Simulation summary

Crystal; Symmetry; System; expt.; Theory; Remark; Result
CdAlAsSe; R3m; Cd vacancy; -; DFT-HSE06; further charges may be stable; "transition level ε(-1/-2) measured from the VBM 1.07 eV; transition level ε(-1/-2) measured down from the CBM 0.94 eV"
ordered Cd2Sn0.5Ge0.5O4; C2/m; +0.5% (010) biaxial strain; -; MACE-MPA-0 (machine-learned potential); without LO-TO splitting; top zone-centre optical mode 591 cm^-1
intermetallic Zr5Ir2Bi2; Cmce; -; -; DFT-r2SCAN; -; "unscreened free-carrier plasma energy ħω_p 2.31 eV; lowest unscreened intraband plasma energy over electric-field directions 1.86 eV; energy of the lowest-lying plasmon 16.08 eV; percentage of solar radiation absorbed by an opaque slab 48 %; luminous transmittance of a 10 nm thick film 26 %; width of the energy range where the principal components of Re ε differ in sign 0.00 eV"
Sr7ZnMn16F48 (strontium zinc manganese fluoride); P3; -; -; DFT-HSE06; -; volume 15.0 Å3/atom
SbTe4; C2/m; -; -; rev-vdW-DF2; -; volume 32.4 Å3/atom
Cd0.938Ti0.062S; P63mc; random alloy; -; r²SCAN+rVV10; -; "average first-neighbour Cd–S interatomic distance 2.54 Å; average first-neighbour Ti–S interatomic distance 2.46 Å"
Hf2Ir2Sn; P4/mbm; -; -; DFT-r2SCAN; -; DOS at E_F with SOC 0.16 per eV per atom
PtTiO4; Cmmm; temperature: 300; -; r²SCAN+U; -; phonon thermal conductivity in the c direction at room temperature from the BTE with r2SCAN+U force constants 48.66 W/m-K
intermetallic ZrTiGa; P4/nmm; -; -; DFT-r2SCAN; -; "electric field gradient (EFG) V_zz at zirconium nuclei -3.37 ×10²¹ V/m²; electric field gradient asymmetry η at the zirconium nucleus 0.00; Zr quadrupolar coupling magnitude 14.3 MHz; frequency of the uppermost Zr NQR line 4.30 MHz; electric field gradient (EFG) V_zz at titanium nuclei -2.78 ×10²¹ V/m²; electric field gradient asymmetry η at the titanium nucleus 0.00"
LuTiN2 (lutetium titanium nitride); R-3m; fixed YTiN2 cell; -; WC; -; "electronic DOS in a window of about ±0.2 eV centered on the Fermi energy 0.368 states/eV per atom; Fermi velocity averaged over the Fermi surface 5.260 10⁵ m/s"
ordered Mg0.5Cd0.5S; R3m; -; -; DFT-r2SCAN; without LO-TO splitting; top zone-centre optical mode 337 cm^-1
intermetallic Ta2Mn3Ru; P63/mmc; transition: Néel; -; DFT-r2SCAN; -; "energy of the spin-disordered state relative to the magnetically ordered state 113 meV per spin; ratio of spin-disordered to spin-ordered local moment magnitude 100 %; pressure of the spin-disordered paramagnetic state relative to the magnetically ordered state 0.7 GPa"
TaCo3B2 (tantalum cobalt boride); P63/mmc; -; -; DFT-r2SCAN; the magnetic order is undecided; net spin moment 0.10 Bohr magnetons per atom
Hf7SiO16; P-1; -; -; DFT-r2SCAN; -; "energy above the hull (EAH) 97 meV atom⁻¹; crystal binding energy relative to isolated atoms 7.56 eV atom⁻¹; density ρ 9.44 g cm⁻³; formation energy with SOC -3.613 eV atom⁻¹; cohesive energy including spin-orbit coupling 7.46 eV atom⁻¹"
C16H8N2; P-1; at 1.5 GPa; -; rVV10; -; calculated bandgap energy 1.22 eV
Cu2ZnPbS4; I-4; -; -; PET-OMAD-S (machine-learned potential); -; volume 20.1 Å3/atom
Ta2OsIr2NiZn2; C222; at 15 GPa; -; MVS; -; calculated bandgap energy 0.00 eV
ordered Cs0.5K0.5NaTe; P4mm; neutral V(Na) center, cell size N_atoms = 24; -; DFT-PBEsol; doubtful: the moment doesn't fit the electron count, so bands are partly filled on this k-mesh; "calculated largest gap near E_F 1.900 eV; calculated HOMO-LUMO gap 0.000 eV"
orthorhombic CaH2(011) grown on cubic Si(100); -; -; -; r²SCAN+rVV10 with HSE06 band edges; -; "valence band offset (CaH2 relative to Si) -1.69 eV; conduction band offset (CaH2 relative to Si) 1.32 eV"
BaScSb (barium scandium antimonide); P4/nmm; -; -; r²SCAN+rVV10; -; mean interband ε″ (800–2500 nm) 12
La2S3; Pnma; -; Debye temperature 317 K (α); r²SCAN0; -; θ_D 310 K
arsenene/BiI3 bilayer; -; -; -; r²SCAN+rVV10; -; "binding energy E_b 10.2 meV/Å^2; interlayer separation 3.71 Å; interface dipole potential step 0.0486 eV"
Ta2NbMo3; P4/mmm; -; -; DFT-r2SCAN; -; "reflectance at 450 nm 52 %; reflectance at 550 nm 51 %; reflectance at 633 nm 55 %; reflectance at 650 nm 57 %"
FeV2O6 (iron vanadium oxide); C2/c; -; -; r²SCAN+U; -; net spin moment 0.00 Bohr magnetons per atom
Sc5GaN6 (scandium gallium nitride); C2/m; -; -; DFT-PBEsol; -; bulk modulus B_0 216 GPa
Rb2NaLuBr6 (rubidium sodium lutetium bromide); Fm-3m; -; -; r²SCAN+rVV10; -; "n(Rb 4p) per atom summed over filled states 6.0; centre of gravity of the occupied Rb 4p states with respect to the top of the valence band -9.47 eV; n(Lu 5d) per atom summed over filled states 1.9; n(Lu 4f) per atom summed over filled states 14; centre of gravity of the occupied Lu 4f states with respect to the top of the valence band -3.26 eV; n(Br 4p) per atom summed over filled states 5.6"
AgZn2InS4 (silver zinc indium sulfide); I-42m; -; -; DFT-r2SCAN; signs depend on the cell's orientation; "electronic part of the linear electro-optic coefficient r41 1.44 pm/V; electronic part of the linear electro-optic coefficient r63 1.47 pm/V"
CsBeI3; C2/m; -; -; r²SCAN+rVV10; -; stiffness coefficient c46 1.2 GPa
CoPt2Si6 (cobalt platinum silicide); P-3m1; -; -; TM; -; volume 14.6 Å3/atom
ZrWMo; Imma; -; -; DFT-r2SCAN; -; "real dielectric function ε_1(633 nm) 3.9; imaginary relative permittivity (2nk) at 633 nm 37"
C7H5AgN2; P21/c; -; -; r²SCAN+rVV10; -; "n(H 1s) per atom summed over filled states 0.7; centre of gravity of the occupied H 1s states with respect to the top of the valence band -6.49 eV"
KFe2Sb2; Cmmm; double counting: fixed, bands: r2scan, kelvin: 600; -; r²SCAN+DMFT at 600 K with a fixed double counting; -; "share of the density of states projected onto magnetic ions at the poorer gap edge in dynamical mean-field theory (0 if there is no gap or a wide band sets it) 0.00 %; site-averaged persistent magnetic moment μ_Fe in DMFT 1.85 μ_B"